Computed values

[DFT-r2SCAN] Ag₂GaAlSe₄ [#82]: Ag rms displacement ⟨u²⟩^(1/2) per Cartesian component at 0 K = 5.6 pm, Ag rms displacement ⟨u²⟩^(1/2) per Cartesian component at 300 K = 18.5 pm
[DFT-r2SCAN] Cu2PtRuO5 [P2/m]: V/N = 11.2 A^3/atom
[r²SCAN with HSE06 band edges] Au/c-BN(001) stack (remark: this method failed its lab check): Schottky barrier Φn = 3.03 eV, Schottky barrier Φp = 2.75 eV
[r²SCAN+rVV10] BaIrAs [P213]: average Ba Bader charge = 1.27 e, average Ir Bader charge = -0.92 e, average As Bader charge = -0.36 e
[r²SCAN+rVV10] olivine-type Li₂ZnI₄: B/G = 1.81, vl = 2.69 km s⁻¹, transverse wave speed cT = 1.52 km s⁻¹, vm = 1.69 km s⁻¹, ΘD = 160 K, minimum lattice thermal conductivity κ_min = 0.32 W/mK
[DFT-r2SCAN] TaPtAl [#216]: mean onsite force constant of the tantalum atoms = 270 N/m, mean onsite force constant of the platinum atoms = 255 N/m, mean onsite force constant of the aluminum atoms = 143 N/m
[DFT-r2SCAN] Am₂O₂Se [#164] (remark: One compound that might be among its lowest competing phases, Am10OSe14 (structure by analogy, space group I4_1/acd, with 100 atoms in its primitive cell), went uncalculated, so the energy above the hull may be too low): energy above hull (E_hull) = 0.0 meV atom⁻¹
[r²SCAN+rVV10] KLi₂Bi₃Se₆ [#12]: K-site Vzz = -0.95 ×10²¹ V/m², EFG asymmetry (K) = 0.67, absolute value of eQV_zz/h at the potassium nucleus = 1.38 MHz, K NQR frequency ν_NQR (highest line) = 0.741 MHz, Li-site Vzz = -0.055 ×10²¹ V/m², EFG asymmetry (Li) = 0.61
[r²SCAN+rVV10] CePaTe₄ [#44]: Ce 5d contribution to N(EF) in states per eV per Ce atom = 0.14, Ce 4f contribution to N(EF) in states per eV per Ce atom = 0.11, Pa 6d contribution to N(EF) in states per eV per Pa atom = 0.12, Pa 5f contribution to N(EF) in states per eV per Pa atom = 0.77, Te 5s contribution to N(EF) in states per eV per Te atom = 0.004, Te 5p contribution to N(EF) in states per eV per Te atom = 0.066
[r²SCAN+rVV10] Y₆InGe₂Te₃ [#12]: reflectance at 450 nm = 34 %, reflectance at 550 nm = 33 %, reflectance at 633 nm = 35 %, reflectance at 650 nm = 35 %
[r²SCAN+U] Ce₃Th₃O₁₁ [#6]: magnetization = 0.090 T, Fermi-level spin polarization = 100 %
[DFT-r2SCAN] YScSi₂O₄N₂ [#2]: magnetic moment = 0.00 μB/atom
[DFT-r2SCAN] SrCa₃Fe₄Sn₁₂ [#223]: theoretical density = 6.58 g/cc, E_coh per atom = 3.49 eV atom⁻¹, D(EF) = 0.422 per eV per atom
[DFT-PBEsol] Hg₄P₆N₁₂S [#217]: calculated minimum direct band gap = 2.113 eV
[HSE06 + spin-orbit coupling] Ba₂(C₃O₃N₃)(OCN) [#2], hole-type charge carriers (remark: The holes are so heavy that they may hop rather than move in bands, which the calculation assumes): peak thermoelectric power factor per relaxation time at 300 K = 3.0 ×10¹⁰ W/(m K² s), peak thermoelectric power factor per relaxation time at 600 K = 3.1 ×10¹⁰ W/(m K² s), peak thermoelectric power factor per relaxation time at 900 K = 4.0 ×10¹⁰ W/(m K² s)
[r²SCAN+rVV10] NaTlNpTe₃ [#11]: E(VB) − E(VB−1) in the spin channel of the valence-band maximum = 0.00 eV
[DFT-r2SCAN] Ba₂Mg₂CuP₃ [#194]: B/G = 1.44, vl = 5.22 km s⁻¹, transverse wave speed cT = 3.13 km s⁻¹, vm = 3.46 km s⁻¹, ΘD = 355 K, minimum lattice thermal conductivity κ_min = 0.76 W/mK
[DFT-r2SCAN] MnFeB₂ [#38]: rms displacement u_rms of Mn along [100] at T = 298 K = 0.053 Å, Mn rms displacement from equilibrium along b, ⟨u_b²⟩^(1/2), at 298 K = 0.052 Å, u_rms of Mn along c at 298 K = 0.049 Å, rms displacement u_rms of Fe along [100] at T = 298 K = 0.054 Å, Fe rms displacement from equilibrium along b, ⟨u_b²⟩^(1/2), at 298 K = 0.055 Å, u_rms of Fe along c at 298 K = 0.050 Å
[DFT-HSE06] Si₄Ge₃Sn [#8], -2% (001) biaxial strain (remark: doubtful): calculated bandgap = 0.33 eV
[r²SCAN+rVV10] zinc-blende HgSe [F-43m]: reflectance at 450 nm = 32 %, reflectance at 550 nm = 35 %, reflectance at 633 nm = 32 %, reflectance at 650 nm = 31 %
[BEEF-vdW] LaNi₁₂B₆ [#36]: E_form = -0.37 eV atom⁻¹
[DFT-HSE06] Ruddlesden-Popper Sr₂TiO₄ [#139], vacant oxygen site (Va_O), on the 4e position, fractional coordinates 0, 0, 0.16 (remark: further charges may be stable): (+2/+1) charge transition level above the VBM = 3.50 eV, (+2/+1) charge transition level below the CBM = 0.01 eV, (+1/0) charge transition level above the VBM = 3.52 eV, (+1/0) charge transition level below the CBM = 0.00 eV
[BEEF-vdW] Fe₂CuGe₂ [#51], compare: mixture: formation energy calculated with the BEEF-vdW functional = -0.038 eV atom⁻¹, BEEF-vdW ensemble spread in E_form = 0.091 eV atom⁻¹, uncertainty in the energy above the competing-phase mixture = 50 meV atom⁻¹, fraction of the ensemble in which it is lower in energy than the mixture of competing phases = 48 %
[DFT (LDA)] Co₂In₂SnBi [#8]: electronic DOS in a window of about ±0.4 eV centered on the Fermi energy = 0.797 states/eV per atom
[r²SCAN+SOC] TiNi₂Cu [#59], magnesium-on-titanium substitution (Mg_Ti), 1-in-8 replacement: electronic DOS in a window of about ±0.4 eV centered on the Fermi energy = 0.553 states/eV per atom
[DFT-r2SCAN] TaV₅Ir₂ [#115]: Ta-site Vzz = 21.5 ×10²¹ V/m², EFG asymmetry (Ta) = 0.00, absolute value of eQV_zz/h at the tantalum nucleus = 1650 MHz, Ta NQR frequency ν_NQR (highest line) = 354 MHz
[DFT-r2SCAN] AuAg₃ [#12]: lattice parameter along the a axis = 9.613 Å, lattice parameter b = 2.900 Å, c-axis length = 5.042 Å
[DFT-r2SCAN] Ra₂CuAmO₆ [#139]: V/N = 15.2 A^3/atom
[DFT-HSE06] Rb2CrNp2S6 [C2/m]: calculated bandgap = 0.00 eV
[TASK] LaScOS₂ [#129]: calculated minimum direct band gap = 0.971 eV
[r²SCAN+rVV10 with HSE06 band edges] NbSe₂Cl₂ [#2], vacant chlorine site (Va_Cl), Wyckoff site 2i, x = 0.42, y = 0.85, z = 0.22: emission linewidth at 300 K for electron capture by the +1 charge state = 0.22 eV
[MACE-MPA-0 (machine-learned potential)] Ti₆RhNi [#200]: lowest optical-branch frequency at the BZ center (negative for an imaginary mode) = 112.6 cm^-1